[r2SCAN+D4] triclinic HfTaTeI7 [P-1]: density = 5.82 g/cm³, energy above competing phases = 41 meV/atom
[r2SCAN+U] monoclinic terbium chromate(V) [P21/c]: density = 6.19 g/cm³, energy above competing phases = 53 meV/atom
[r2SCAN] Ca3EuN2H2 [R3m]: density = 3.83 g/cm³, energy above competing phases = 8 meV/atom, cohesive energy = 3.77 eV/atom
[r2SCAN] orthorhombic CdMnO3 [Pnma]: density = 7.02 g/cm³, energy above competing phases = 76 meV/atom, cohesive energy = 4.26 eV/atom
[r2SCAN+U] rhombohedral ZrVF6 [R-3]: density = 3.15 g/cm³, energy above competing phases = 2 meV/atom
[r2SCAN] A15 Mo3Al [Pm-3n]: density = 8.64 g/cm³, energy above competing phases = -128 meV/atom, cohesive energy = 5.38 eV/atom, states at Fermi level = 0.43 per eV per atom [experiment: density = 8.619 g/cm³ (X-ray)]
[r2SCAN] rhombohedral Li6BN3 [R-3]: density = 1.77 g/cm³, cohesive energy = 3.65 eV/atom
[PBE] tetragonal CsK2As [P4/mmm]: density = 1.54 g/cm³, energy above competing phases = 102 meV/atom, cohesive energy = 1.56 eV/atom, states at Fermi level = 0.41 per eV per atom
[r2SCAN] Na3TiSb2 [Ibam]: density = 3.46 g/cm³, energy above competing phases = 26 meV/atom, cohesive energy = 2.74 eV/atom
[PBE] NaInS2 [R-3m]: density = 3.88 g/cm³, energy above competing phases = 2 meV/atom, cohesive energy = 3.26 eV/atom
[PBE] monoclinic Mg2Ga2O5 [P21/m]: density = 4.014 g/cm³, mean distance to the nearest neighbour = 1.888 Å, lattice constant a = 7.227 Å, lattice constant b = 3.192 Å, lattice constant c = 9.840 Å, β of the conventional cell = 102.3 °
[r2SCAN+rVV10] Ta2BAs2 [P-3m1]: density = 10.11 g/cm³, cohesive energy = 6.23 eV/atom, states at Fermi level = 0.432 per eV per atom
[r2SCAN+D3] BiNbO4 [Cc]: density = 7.28 g/cm³, energy above competing phases = 14 meV/atom [experiment: BiNbO4 (phase not stated): density = 7.297 g/cm³ (from XRD lattice parameters)]
[r2SCAN] RhZrNb2Se6 [P6322]: density = 6.86 g/cm³, cohesive energy = 4.95 eV/atom, states at Fermi level = 0.50 per eV per atom
[r2SCAN] rhombohedral lithium aluminum disulfide [R32]: density = 1.65 g/cm³, energy above competing phases = 118 meV/atom, cohesive energy = 4.13 eV/atom
[r2SCAN] hexagonal NaHgAs [P63/mmc]: density = 6.62 g/cm³, energy above competing phases = 13 meV/atom, cohesive energy = 1.80 eV/atom, states at Fermi level = 0.04 per eV per atom